Within r²SCAN, a neutral Ag interstitial in Ca3Pd7Ag2 (space group C2/m) (36-atom cell) is found to have a largest shift of a host atom of 2.789 Å.

A neutral H interstitial in GeSi2 (space group I41/amd) (30-atom cell) was studied in r²SCAN, where its largest shift of a host atom equals 0.438 Å.